With PBE, we obtain for trigonal Si₃C₂Ge (P3m1) a volume of the unit cell of 78.72 Å³, a number of formula units Z of 1 and a volume per atom of 13.12 Å³.
Calculations on monoclinic SnHfS₄ (C2/m) with r2SCAN+rVV10 yield a cell volume (12 atoms) of 275.6 Å³ and a volume per atom of 22.97 Å³.